When MgSn(SO4)3 (space group R3c) is calculated with r2SCANh, the total magnetic moment per formula unit is 0.00 μB.
We ran PBEsol+SOC on Br5MoNa2O (space group I4mm) (remark: not the ground state) and found that its magnetic moment is 1.00 μB/formula unit.
We ran r2SCAN+U on SrFeSiO4 (space group P1) and found that its magnetic moment is 0.00 μB per formula unit.
When ZnAlSbTe (space group P3m1) is calculated with r2SCAN+rVV10, the magnetic moment is 0.00 μB per formula unit.
We ran DFT-r2SCAN on MnMoP2 (space group P63/mmc) (remark: other calculations of this phase find no net moment) and found that its magnetic moment per formula unit is 2.43 μB.
When GeNTi2 (space group P63/mmc) is calculated with DFT-PBEsol, the total magnetic moment is 0.00 μB per formula unit.
When RhCu (space group P-6m2) is calculated with r2SCAN+rVV10 (remark: another spin order may be lower), the net moment is 0.63 μB/formula unit.
When D022 vanadium trialuminide (space group I4/mmm) is calculated with DFT-PBEsol, the net magnetic moment is 0.00 μB/formula unit.
When C3CrSc2 (space group Pbam) is calculated with DFT-r2SCAN, the total spin moment is 1.10 μB/formula unit.
We ran DFT-r2SCAN on F6RuSr (space group P-1) and found that its total magnetic moment is 0.00 μB per formula unit.
When Co2CuNi (space group P-6m2) is calculated with DFT (LDA) (remark: another spin order may be lower), the magnetic moment per formula unit is 4.06 μB.
We ran DFT-r2SCAN on CrCuF4 (space group I41md) (remark: another spin order may be lower) and found that its magnetic moment is 3.0 μB per formula unit.